First-principles data

r2SCAN+rVV10 with HSE06 band edges run on CaAgSbTe₃ (space group P2₁/m), calcium vacancy (V_Ca), in the growth that favours it most finished: formation energy with the Fermi level at midgap = -0.33 eV
r2SCAN+rVV10 run on SiTe₂(0001) on a cubic C(111) substrate finished: shortest interatomic distance across the interface = 2.22 Å